First-principles data

We ran DD-RSH-CAM on BeP$_{2}$O$_{6}$ (I$\bar{4}$2d) and found that its calculated excess of the smallest direct bandgap over the fundamental bandgap at the DD-RSH-CAM level is 0.00 eV. We ran DD-RSH-CAM with spin-orbit coupling on SrCaP$_{2}$ (P$\bar{6}$2m) and found that its calculated excess of the smallest direct bandgap over the fundamental bandgap at the DD-RSH-CAM level is 0.68 eV. We ran DD-RSH-CAM with spin-orbit coupling on ilmenite-type MgGeO$_{3}$ and found that its calculated excess of the smallest direct bandgap over the fundamental bandgap at the DD-RSH-CAM level is 0.11 eV. We ran DD-RSH-CAM with spin-orbit coupling on Be4Te3Se (P-4m2) and found that its calculated excess of the smallest direct bandgap over the fundamental bandgap at the DD-RSH-CAM level is 0.00 eV.